{"formula": "TlAgVI6", "sg": "C2", "xc": "r2SCAN+U+rVV10", "size of the spin moment per vanadium atom with spin-orbit interaction included [Bohr magnetons]": 2.05}
{"formula": "wurtzite gallium nitride", "sg": "#186", "case": "Mg_{Ga}–P_{N} center", "xc": "HSE06 hybrid DFT", "remark": "Mg_Ga–P_N(+5) may not be converged; Mg_Ga–P_N can rearrange into a lower defect", "metastable (4+/5+) transition level above the valence band [eV]": 1.75, "metastable (4+/5+) transition level below the conduction band [eV]": 1.44}